Computed values

AlAsO4 (100) surface in #82, O termination above O and AlAs, from the bulk band edges by HSE06 → surface IP 11.42 eV
Ni2Zn5O9 (001) surface in #142, NM calculation by r2SCAN+U → surface IP 5.78 eV
C10H10Fe in P21/c by rVV10 → computed bandgap energy 2.48 eV
GeV2Br6 in #12 by r2SCAN+U+rVV10 → m* of holes at 17° from the normal to (001) 2.6 mₑ, hole effective mass along b 3.1 mₑ, hole mass 17° off the a-axis 7.3 mₑ